First-principles data

When the amorphous Y0.7Zr0.3O1.65–4H-SiC interface is calculated with r²SCAN (remark: a learned potential made the glass), the mass density of the insulator is 5.085 g cm⁻³ and the electronic dielectric constant of the gate insulator is 3.978. We ran r²SCAN on the amorphous Ta0.9Zr0.1O2.45–4H-SiC interface (remark: a learned potential made the glass) and found that its mass density of the insulator is 6.54 g cm⁻³ and its electronic dielectric constant of the gate insulator is 3.88. We ran r²SCAN on the amorphous Si0.7Er0.3O1.85–4H-SiC interface (remark: a learned potential made the glass) and found that its mass density of the insulator is 4.060 g cm⁻³ and its electronic dielectric constant of the gate insulator is 2.572. When amorphous Hf0.6Ta0.4O2.2 on Ga2AsP is calculated with r²SCAN (remark: a learned potential made the glass; this method failed its lab check), the mass density of the insulator is 7.970 g cm⁻³ and the electronic dielectric constant of the gate insulator is 3.970.